RPBE gives Al2CuO4 spinel a total magnetic moment per formula unit of 1.00 μB.